Simulation summary

r2SCAN+rVV10 and r2SCAN run on SnP2S6 (R3, #146) finished: largest longitudinal component of the piezoelectric stress tensor in any direction = 0.09 C m⁻², maximum longitudinal piezoelectric strain constant = 1.1 pC/N, maximum shear piezoelectric charge constant = 9.5 pC/N, magnitude of the piezoelectric charge constant under hydrostatic pressure = 0.5 pC/N, longitudinal g_max = 14.4 mV m/N, maximum k_t² = 0.1 %
r2SCAN+rVV10 and r2SCAN run on AlIn2AsSe3 (Cm, #8) finished: largest longitudinal component of the piezoelectric stress tensor in any direction = 0.32 C m⁻², maximum longitudinal piezoelectric strain constant = 6.6 pC/N, maximum shear piezoelectric charge constant = 13.4 pC/N, magnitude of the piezoelectric charge constant under hydrostatic pressure = 4.7 pC/N, longitudinal g_max = 66.8 mV m/N, maximum k_t² = 1.8 %
r2SCAN run on WO3 (P2_12_12_1, #19) finished: largest longitudinal component of the piezoelectric stress tensor in any direction = 0.07 C m⁻², maximum longitudinal piezoelectric strain constant = 0.8 pC/N, maximum shear piezoelectric charge constant = 5.7 pC/N, magnitude of the piezoelectric charge constant under hydrostatic pressure = 0.0 pC/N, longitudinal g_max = 2.9 mV m/N, maximum k_t² = 0.0 %
r2SCAN run on ScMg2PN4 (Pmn2_1, #31) finished: largest longitudinal component of the piezoelectric stress tensor in any direction = 2.02 C m⁻², maximum longitudinal piezoelectric strain constant = 16.9 pC/N, maximum shear piezoelectric charge constant = 20.3 pC/N, magnitude of the piezoelectric charge constant under hydrostatic pressure = 3.7 pC/N, longitudinal g_max = 108 mV m/N, maximum k_t² = 14.9 %
r2SCAN+rVV10 and r2SCAN run on Al2Te2Se (Imm2, #44) finished: largest longitudinal component of the piezoelectric stress tensor in any direction = 0.23 C m⁻², maximum longitudinal piezoelectric strain constant = 4.5 pC/N, maximum shear piezoelectric charge constant = 10.6 pC/N, magnitude of the piezoelectric charge constant under hydrostatic pressure = 2.6 pC/N, longitudinal g_max = 61.2 mV m/N, maximum k_t² = 1.0 %
r2SCAN run on Zr2P2O12S (Cc, #9) finished: largest longitudinal component of the piezoelectric stress tensor in any direction = 0.14 C m⁻², maximum longitudinal piezoelectric strain constant = 1.0 pC/N, maximum shear piezoelectric charge constant = 2.0 pC/N, magnitude of the piezoelectric charge constant under hydrostatic pressure = 0.5 pC/N, longitudinal g_max = 14.0 mV m/N, maximum k_t² = 0.2 %
r2SCAN+U and HSE06 run on Cr2MnNiO6 (R3, #146) finished: largest longitudinal component of the piezoelectric stress tensor in any direction = 0.31 C m⁻², maximum longitudinal piezoelectric strain constant = 1.3 pC/N, maximum shear piezoelectric charge constant = 2.5 pC/N, magnitude of the piezoelectric charge constant under hydrostatic pressure = 0.1 pC/N, longitudinal g_max = 12.8 mV m/N, maximum k_t² = 0.2 %
r2SCAN run on AlInSr2S5 (Cmc2_1, #36) finished: largest longitudinal component of the piezoelectric stress tensor in any direction = 0.26 C m⁻², magnitude of the piezoelectric charge constant under hydrostatic pressure = 5.7 pC/N, maximum k_t² = 0.6 %, largest effective transverse piezoelectric coefficient of a clamped film = 0.68 C m⁻², highest figure of merit for piezoelectric energy harvesting = 3.5 GPa